DFT results

Li₂V₄O₁₁ in #12
functional: r²SCAN+U+rVV10
cell volume: 1017 Å³
number of atoms in the cell: 68

KInSe in #31
functional: r²SCAN+rVV10
volume of the conventional unit cell: 201.4 Å³
number of formula units Z: 2

IrTeCl₂ in #12
functional: r²SCAN
unit-cell volume: 377.4 Å³
number of formula units Z: 4

BiRhRuO₆ in #14
functional: r²SCAN+rVV10
volume of the unit cell (72 atoms): 826.6 Å³
volume per atom: 11.48 Å³

ReVS₃Se in #156
functional: r²SCAN+D3(BJ)
conventional cell volume (6 atoms): 104.6 Å³
volume per atom: 17.43 Å³

FePd₉Sn₂ in #123
functional: r²SCAN
cell volume (12 atoms): 185.9 Å³

MnCoNi₂ in #139
functional: PBEsol
volume of the unit cell: 85.01 Å³
number of formula units Z: 2

Co2Pt2Cu in Imm2
functional: EAM (force field)
unit cell volume (Z = 2): 126.1 Å³